PBE0 run on α-aluminum(III) oxide, (Zr_Al + Si_Al) complex (remark: some electrons of Si_Al–Zr_Al(-3) may be the host's own) finished: transition level above valence band (-2/-3) = 8.06 eV
r2SCAN+U run on NaCaMgCrSi4O12 (space group C2, No. 5) finished: quadrupole coupling size (Ca) = 4.65 MHz, highest NQR line (Ca) = 0.968 MHz, field gradient Vzz (Mg) = 0.63 ×10²¹ V/m², field gradient's asymmetry (Mg) = 0.20, quadrupole coupling size (Mg) = 3.04 MHz, highest NQR line (Mg) = 0.905 MHz
SG4 run on Zr8V (space group I4/mmm, No. 139) finished: density of states within about 0.2 eV of the Fermi level = 1.550 states/eV per atom
r2SCAN meta-GGA run on Pt4Cu3Zn (space group I4/mmm) finished: elastic constant (C11) = 291 GPa, elastic constant (C12) = 174 GPa, elastic constant (C13) = 187 GPa, elastic constant (C33) = 229 GPa, elastic constant (C44) = 98.7 GPa, elastic constant (C66) = 96.9 GPa
r2SCAN+rVV10 and r2SCAN run on Rb2S5 (space group P212121) (remark: signs depend on the cell's orientation) finished: piezoelectric stress coefficient (e14) = 0.05 C/m², piezoelectric stress coefficient (e25) = -0.08 C/m², piezoelectric stress coefficient (e36) = 0.00 C/m²
r2SCAN+U run on CoAlO3 (space group R-3, No. 148) finished: bulk over shear modulus = 1.63, longitudinal sound speed = 9.57 km/s, transverse sound speed = 5.56 km/s, mean sound speed = 6.17 km/s, Debye temperature = 899 K, minimum lattice thermal conductivity = 2.8 W/(m K)
r2SCAN meta-GGA run on CeAgAsO (space group P4/nmm, No. 129) finished: states at the Fermi level = 0.22 per eV per atom
HISS run on Ti3Sn (space group Pm-3m, No. 221) finished: lowest optical phonon at the zone centre (negative if imaginary) = 127.5 cm⁻¹
DFT-LDA run on Ti4Nb3Pt2 (space group P-3m1, No. 164), (10-10)-oriented surface, 7.7 Å film finished: density of states within about 0.2 eV of the Fermi level = 1.012 states/eV per atom
r2SCAN meta-GGA run on LuRu3B2 (space group P6/mmm, No. 191), (11-20)-oriented surface finished: work function = 4.0 eV
r2SCAN + spin-orbit coupling run on Ag2BeSnS4 (space group I-42m, No. 121), holes (remark: The undoped crystal's own electrons and holes change the coefficient by 10 μV/K or more up to 10¹⁹ per cm³ at 900 K, and the second set's often at heavier doping and lower temperature too. Those values, of which some even have their sign reversed, hang on the gap, and on giving electrons and holes the same relaxation time. r2SCAN usually makes a gap too narrow. HSE06 gives these bands a gap of 1.45 eV) finished: highest power factor over relaxation time (300 K) = 18 ×10¹⁰ W/(m K² s), highest power factor over relaxation time (600 K) = 38 ×10¹⁰ W/(m K² s), highest power factor over relaxation time (900 K) = 51 ×10¹⁰ W/(m K² s)
r2SCAN+rVV10 run on CsSmMnSe3 (space group Cmcm, No. 63), at 300 K finished: frequency below which heat is carried in 100 nm grains (50%) = 49 cm-1, frequency below which heat is carried in 100 nm grains (90%) = 142 cm-1
r2SCAN+U run on LiFe2F6 (space group P42nm), temperature: 300, grain: 50 finished: share of the heat-carrying phonons' scattering that is by four-phonon collisions at 300 K by the Boltzmann equation in r2SCAN+U = 11.8 %, free path beyond which half of the heat is carried at 300 K by the Boltzmann equation in r2SCAN+U = 11.9 nm, share of the lattice thermal conductivity in r2SCAN+U at 300 K that is left in grains of 50 nm = 77 %
a thermal average over PBEsol's bands (fitted to HSE06's) run on Ag2InAlSe4 (space group I-4) finished: electrons' conductivity mass on HSE06's bands = 0.153 mₑ
r2SCAN meta-GGA run on K3Y(PO4)2 (space group P-3m1, No. 164) finished: mean Bader charge (K) = 0.87 e, mean Bader charge (Y) = 2.32 e, mean Bader charge (P) = 3.86 e, mean Bader charge (O) = -1.58 e
PET-OMat-S (machine-learned potential) run on B7NSb6 (space group I-4m2) (remark: without LO-TO splitting) finished: highest zone-center phonon = 688 cm⁻¹